HSE06 run on orthorhombic calcium silicide (Ca3Si5) [Fdd2, orthorhombic] finished: calculated band gap = 0.00 eV
r2SCAN+rVV10 run on tetragonal AcOI [P4/nmm, tetragonal] finished: calculated band gap = 4.23 eV